## K2SrHgF8 (#10)
r²SCAN results
electron density of states mass: 8.1 m_e
effective density of conduction states at 300 K: 5.8e+20 per cm³
distance to the next conduction band of its spin: 0.32 eV
distance to the conduction bottom of the other spin: 4.68 eV
hole mass: 5.7 m_e
hole density of states mass: 7.9 m_e

## KBeInSiS4 (C2)
r²SCAN with independent particles and HSE06's gap, at 589 nm results
birefringence at 589 nm, if that lies below the direct gap: 0.132
refractive index at 589 nm, if that lies below the direct gap: 2.35